compound	space group	method	remark	result
AgNiS2O8	P-1	r²SCAN	-	energy above hull 0.0 meV/atom; cohesive energy 4.23 eV/atom; density 4.12 g/cm³
MnMoF6	R-3	r²SCAN+U	-	energy above hull 0.0 meV/atom; density 3.90 g/cm³
PaTbGe2O8	I-4m2	r²SCAN	4f levels left out	energy above hull 23 meV/atom; density 6.93 g/cm³
Ca3Sr3Ba2	R32	r²SCAN	-	energy above hull 58 meV/atom; cohesive energy 1.92 eV/atom; density 2.46 g/cm³
CuCaGe2O6	C2/c	r²SCAN	-	energy above hull 49 meV/atom; cohesive energy 5.01 eV/atom; density 4.79 g/cm³
MgPTe3	C2/m	r²SCAN+rVV10	-	energy above hull 52 meV/atom; cohesive energy 2.95 eV/atom; density 4.77 g/cm³; formation energy with spin-orbit coupling -0.374 eV/atom
Cu2ZrTe2Se	C2/m	r²SCAN	-	energy above hull 0.0 meV/atom; cohesive energy 4.14 eV/atom; density 6.32 g/cm³; formation energy with spin-orbit coupling -0.710 eV/atom
C8H6IN3	Pna21	r²SCAN+rVV10	-	energy above hull 351 meV/atom; cohesive energy 4.96 eV/atom; density 2.13 g/cm³; formation energy with spin-orbit coupling 0.121 eV/atom
PbSrTe2	R-3m	r²SCAN+rVV10	-	energy above hull 27 meV/atom; cohesive energy 3.75 eV/atom; density 6.37 g/cm³; formation energy with spin-orbit coupling -1.183 eV/atom
BaCaCoN2	C2/m	r²SCAN	-	energy above hull 55 meV/atom; cohesive energy 4.35 eV/atom; density 4.60 g/cm³
La4PN2Te2	C2/m	r²SCAN+rVV10	-	energy above hull 111 meV/atom; cohesive energy 5.63 eV/atom; density 5.98 g/cm³; formation energy with spin-orbit coupling -1.735 eV/atom
AcAl2CrO6	C2/c	r²SCAN+U	-	energy above hull 44 meV/atom; density 5.84 g/cm³; formation energy with spin-orbit coupling -3.252 eV/atom